Computed values

compound & space group & method & remark & result \\
\hline
trigonal RbBiNiBr₆ & P312, No. 149 & r2SCAN+U+rVV10 & - & E_above_hull 50 meV atom⁻¹; ρ_calc 4.37 g/cc; formation enthalpy with spin-orbit coupling -0.960 eV atom⁻¹ \\
Pnma YAlO3(100) on Pm-3m RuAl(110) & - & r2SCAN+rVV10 & an idealized interface; this method failed its lab check & inverse interface capacitance 1/Ci (ions relaxed) -0.5 m²/F; additional equivalent oxide thickness (EOT) including ionic relaxation -0.2 Å \\
orthorhombic Y₂Cu₂Sn & Cmmm, No. 65 & r2SCAN & - & absorptive part of the interband relative permittivity at 3 eV 12; absorptive part of the interband relative permittivity at 5 eV 6.7 \\
Ti4NiPd & P4/mmm & EAM (force field) & doubtful: it relaxed to a cell whose proportions differ from the given one's by over 8% & atomic volume 16 Å³ per atom \\
ScInN2 & P4mm & PBEsol & - & lowest optical-branch frequency at the BZ center (negative for an imaginary mode) 83.68 cm-1; average κL at 300 K 11.44 W/m-K; in-plane (⊥ c) lattice thermal conductivity at 300 K 13.12 W/m-K; κL along the c axis at 300 K 8.091 W/m-K; κl,avg (300 K, no isotope scattering) 11.45 W/m-K \\
Mg in Cu at 600 K & - & r2SCAN & - & ΔG_seg at grain boundaries -0.460 eV; E_seg,min -0.618 eV; excess volume per solute atom 5.38 Å^3 \\
rhombohedral CrTiO₃ & R3c, No. 161 & r2SCAN+U & - & energy of the lowest non-altermagnetic order relative to the lowest altermagnetic order -10.8 meV per magnetic atom \\
triclinic CaHf₇O₁₅ & P1, No. 1 & r2SCAN & - & ⟨q_Bader⟩(Ca) 1.61 e; ⟨q_Bader⟩(Hf) 2.73 e; ⟨q_Bader⟩(O) -1.38 e \\